[r2SCAN+U] monoclinic UZr2F12 (space group C2/m): convex hull distance ΔE_hull = 0.0 meV atom⁻¹, mass density = 5.36 g/cm³
[r2SCAN] orthorhombic MnUSe3 (space group Cmcm): convex hull distance ΔE_hull = 7 meV atom⁻¹, cohesive energy = 4.57 eV/atom, mass density = 7.60 g/cm³, E_form (SOC) = -1.313 eV/atom; vs observed: density 7.63 g/cm³ (orthorhombic, X-ray density)